We ran PET-OMat-S (machine-learned potential) on NiIrSr (Imma, #74) and found that its unit cell volume (Z = 4) is 218.5 Å³.
When Au4Nb (I4/m, #87) is calculated with r2SCAN, the unit cell volume (Z = 2) is 174.0 Å³.
We ran r²SCAN+rVV10 on Mg4Te3Se (P-4m2, #115) and found that its unit cell volume (8 atoms) is 251.1 Å³.
When Sc2O2ClBr (Pmm2, #25) is calculated with rVV10, the unit cell volume (6 atoms) is 117.5 Å³.
When IrTaMgNa (P4/nmm, #129) is calculated with r2SCAN, the unit cell volume is 168.2 Å³ and the number of atoms in the cell is 8.
When ZnFe2LiAs2 (P4mm, #99) is calculated with PBE, the unit cell volume (Z = 1) is 86.11 Å³.
When NdAsSe (Pnma, #62) is calculated with r²SCAN+rVV10, the unit cell volume is 289.4 Å³ and the number of formula units Z is 4.
When Mg4Se3S (R-3m, #166) is calculated with r²SCAN+rVV10, the unit cell volume (hexagonal axes) is 469.4 Å³, the number of formula units Z is 3 and the volume per atom is 19.56 Å³.
We ran r2SCAN on CdZnS2 (R3m) and found that its unit cell volume (hexagonal axes, 12 atoms) is 268.4 Å³ and its volume per atom is 22.37 Å³.
When SnAl2BaO6 (R32, #155) is calculated with rigid-ion Morse (force field), the unit cell volume (hexagonal axes, Z = 3) is 331.8 Å³.
When SrCr2P2O10 (Fddd) is calculated with PBE+U, the unit cell volume is 1394 Å³ and the number of formula units Z is 8.
We ran PBE on Zn3SSeTe (Imm2) and found that its unit cell volume (Z = 2) is 296.8 Å³ and its volume per atom is 24.73 Å³.